DFT results

ZrNbGa (space group I4/mmm) was studied in r2SCAN+SOC, where its unit cell volume equals 226.7 Å³ and its number of formula units Z equals 4.

VOs (space group No. 221) was studied in DFT (r2SCAN), where its unit cell volume (2 atoms) equals 27.26 Å³ and its volume per atom equals 13.63 Å³.